Y5Cu2Sb [I4/mcm] by r²SCAN → computed energy gap 0.00 eV
AlZn5Hf6 [Immm] by r²SCAN → computed energy gap 0.00 eV
Sn2NiCo3 [P-3] by r²SCAN → computed energy gap 0.00 eV
BiInNaSb3 [Pnma] by HSE06 → computed energy gap 0.64 eV
CaB2SiO6 [R-3], +2% biaxial strain in the (11-20) plane by HSE06 → computed energy gap 7.80 eV
C22H32CuF2N4O6 [P-1] by HSE06 → computed energy gap 3.94 eV
FeHfS3O12 [Cc] by HSE06 → computed energy gap 3.86 eV
NiAs-type AlP [P63/mmc] by HSE06 → computed energy gap 0.00 eV [observed: AlP (phase not stated): band gap 2.45 eV (approximate)]
GaVTa [Imma], -0.5% biaxial strain in the (100) plane by HSE12s → computed energy gap 0.00 eV
ZnNa2PH [P2_1/m] by r²SCAN → computed energy gap 1.87 eV
CdCs2Ge3Se8 [P2_12_12_1] by PBE → computed energy gap 1.54 eV [observed: band gap 2.49 eV (orthorhombic)]
ordered Mg0.6Zn0.4O [C2/m], +0.75% biaxial strain in the (010) plane by DSH → computed energy gap 5.86 eV